DFT results

Compound	Space group	System	Theory	Remark	Result
Mg2Ag3Sn2	Immm	-	r2SCAN meta-GGA	-	L* (CIELAB colour) 81; color coordinate a* 2; b* value -6; metric chroma C*ab 6
La6Cu5Al	Cmmm	-	r2SCAN meta-GGA	-	interband contribution to ε2 at 3 eV 8.8; interband contribution to ε2 at 5 eV 7.3
HfZrTiNi3PdAs4	Pm	-	r2SCAN meta-GGA	-	partial DOS of As 4p states at EF per eV and As atom 0.061
Hf2Ni2Ir2ZnAl	P-4m2	-	r2SCAN meta-GGA	-	Vzz(Ni) 0.66 ×10²¹ V/m²; EFG asymmetry parameter η at the Ni site 0.87; magnitude of the Ni quadrupole coupling constant 2.57 MHz; highest zero-field quadrupole resonance frequency of the Ni nuclei 1.44 MHz; Vzz(Zn) 0.12 ×10²¹ V/m²; EFG asymmetry parameter η at the Zn site 0.00
Sr2Pd21As6	Fm-3m	-	r2SCAN meta-GGA	-	interband contribution to ε2 at 3 eV 10; interband contribution to ε2 at 5 eV 5.1
BaSrAuP	F-43m	-	DFT (PBEsol)	-	elastic stiffness constant C44 20.99 GPa; Poisson's ratio from the Hill-averaged bulk and shear moduli 0.267; longitudinal acoustic velocity (polycrystalline average) 3.444 km/s; polycrystalline shear wave velocity 1.942 km/s; Debye characteristic temperature from elastic data 213.7 K
TlCr2Se4	P2/m	-	r2SCAN+rVV10	-	plasma energy ħω_p 1.94 eV; root-mean-square Fermi velocity 3.39 ×10⁵ m/s; electrical resistivity times electron MFP 45.8 ×10⁻¹⁶ Ω m²; smallest principal plasma frequency 1.28 eV; max. plasma freq. 2.46 eV; ρ0λ along the best axis 28.5 ×10⁻¹⁶ Ω m²
La6WO12	R-3	-	DFT (PBEsol)	-	calculated minimum direct band gap 3.147 eV
HfZrO4 (HZO)	Pc	gallium–lanthanum defect pair (Ga_Hf–La_Zr), an ordered alloy	HSE06 hybrid DFT	the host may rearrange around Ga_Hf–La_Zr(0)	Eb (neutral pair from neutral constituents, isolated defects minus complex) 1.45 eV
VFe2AlB4	Pmmm	-	r2SCAN meta-GGA	-	plasma energy ħω_p 2.72 eV; root-mean-square Fermi velocity 3.37 ×10⁵ m/s; electrical resistivity times electron MFP 24.4 ×10⁻¹⁶ Ω m²; smallest principal plasma frequency 0.90 eV; max. plasma freq. 3.45 eV; ρ0λ along the best axis 16.4 ×10⁻¹⁶ Ω m²
Ga4SnO8(71-1) surface	C2/m	terminated by Ga4SnO8 over Ga4SnO8	r2SCAN meta-GGA	-	outward relaxation of surface Sn atoms relative to the slab center -0.24 Å
LaGaBr4	C2/m	-	r2SCAN+rVV10	-	intralayer electron effective mass 3.7 m_0; electron effective mass mn* (density of states) 3.1 m_0; CB effective density of states at 300 K 1.4e+20 per cm³; splitting between the lowest and second-lowest conduction bands 0.19 eV; valence-band hole effective mass 1.6 m_0; in-plane hole effective mass 1.1 m_0
BaPd(111) [Cmcm] on a RuAl2(101) [Fddd] substrate	-	-	r2SCAN+rVV10	this method failed a lab check: work of separation	work of separation W_sep 1.93 J m-2
CsC4O3SF9	P2_1	-	r2SCAN+rVV10	-	average on-site harmonic force constant for cesium 42 N/m; average on-site harmonic force constant for carbon 774 N/m; average on-site harmonic force constant for oxygen 381 N/m; average on-site harmonic force constant for sulfur 1241 N/m; average on-site harmonic force constant for fluorine 276 N/m
Mo3CAs	Cmcm	+1.5% biaxial strain in the (001) plane	DFT (PBEsol)	-	density of electronic states g(E) within roughly 0.2 eV on either side of the Fermi level 0.758 states/eV per atom; energy difference ΔE with respect to the unstrained lattice 6.882 meV per atom; average in-plane normal stress (+ tensile, − compressive) 5.189 GPa
AuAg2Zn	P4/mmm	-	PET-OMat-S (machine-learned potential)	-	lowest q = 0 optical phonon frequency ν_opt (minus sign if imaginary) 76.86 cm⁻¹
CaCu	P6_3/mmc	-	r2SCAN meta-GGA	doubtful	density of electronic states g(E) within roughly 0.2 eV on either side of the Fermi level 0.511 states/eV per atom
MgCr2F12	P-1	-	r2SCAN+U+rVV10	-	avg. Bader charge (Mg) 1.81 e; avg. Bader charge (Cr) 2.50 e; avg. Bader charge (F) -0.57 e
LiZrPt2	P4/mmm	-	WC	-	calculated VBM–CBM gap 0.00 eV
Sn(OH)Br	C2/m	-	r2SCAN+rVV10	-	magnitude of the Br quadrupole coupling constant 93.2 MHz; highest zero-field quadrupole resonance frequency of the Br nuclei 49.5 MHz
YPt2Ga3	C2/m	-	r2SCAN meta-GGA	-	4p orbital population per Ga atom (occupied states) 2.2; mean energy of the filled gallium 4p states measured from the Fermi level -3.82 eV
Ti3InBi5	P6/mmm	-	HSE06 hybrid DFT	-	calculated VBM–CBM gap 0.00 eV
Mg(0001) [P6_3/mmc] on a NbSb2(10-1) [C2/m] substrate	-	-	r2SCAN+rVV10	-	work of separation W_sep 1.12 J m-2; shortest nearest-neighbour distance across the interface 2.71 Å; work function difference (Mg minus NbSb2) -0.993 eV
HoBi2O4Br	P4/mmm	at 300 K	r2SCAN meta-GGA	-	50% thermal conductivity accumulation frequency 58 cm⁻¹; 90% thermal conductivity accumulation frequency 289 cm⁻¹